Simulation summary

crystal	space group	method	result
titanium disulfide	P4₂/mnm	MACE-MPA-0 (machine-learned potential)	cell volume V 117.7 Å³; number of formula units Z 2
Sc₂HfIr₉	P4/mmm	r2SCAN meta-GGA	cell volume V 181.7 Å³; number of atoms in the cell 12
lead selenide	Cm	r2SCAN+rVV10	cell volume V (Z = 6) 356.5 Å³
Sb₄TeSe₃Cl₄	P3m1	MACE-MPA-0+D3(BJ) (machine-learned potential)	cell volume V 363.1 Å³; number of formula units Z 1; volume per atom 30.26 Å³
baddeleyite-type titanium dioxide	P2₁/c	DFT (PBEsol)	cell volume V (12 atoms) 114.5 Å³
Ba₂CuO₄	I4/mmm	SevenNet-l3i5 (machine-learned potential)	cell volume V (Z = 2) 218.2 Å³; volume per atom 15.58 Å³
4H-carbon	-	non-SCC DFTB (tight binding)	cell volume V (8 atoms) 45.51 Å³
Hf₂Ta₅	I4/mmm	GAM	cell volume V (Z = 2) 274.2 Å³
C₁₄H₁₇ClO₃S	P2₁	r2SCAN+rVV10	cell volume V (Z = 2) 700.6 Å³
HfZrTiO₆	P3m1	SevenNet-0 (machine-learned potential)	cell volume V (Z = 1) 95.20 Å³
RuAl₇	P4/mmm	HSE06 hybrid DFT	cell volume V (Z = 1) 121.4 Å³; volume per atom 15.18 Å³
Pd₆GeSi₂	P6̄	AM05	cell volume V 126.9 Å³; number of formula units Z 1